Computed values

Q: What does HSE06 give for kotulskite (PdTe) (-1.5% axial strain in the [0001] direction)?
A: The near-Fermi-level density of states (DOS, window half-width ≈ 0.2 eV) is 0.389 states/eV per atom, the average electron speed at the Fermi level is 6.920 10⁵ m/s, the total energy per atom referenced to zero strain is 1.746 meV atom⁻¹ and the uniaxial stress (tension positive) is -1.803 GPa.

Task: estimate the r2SCAN result for ZrMn2As2 [I4/mmm].
Answer: near-Fermi-level density of states (DOS, window half-width ≈ 0.2 eV) 0.529 states/eV per atom, spin polarisation of the electronic states near the Fermi level -8.54 % and highest spin moment of any atom 3.337 μ_B

Q: What does PBEsol+SOC give for Sr2Pd2Ag [C2/c]?
A: The near-Fermi-level density of states (DOS, window half-width ≈ 0.2 eV) is 0.329 states/eV per atom.

Task: estimate the HSE12s result for Hf2PdPt3 [P4mm, tetragonal].
Answer: near-Fermi-level density of states (DOS, window half-width ≈ 0.2 eV) 0.455 states/eV per atom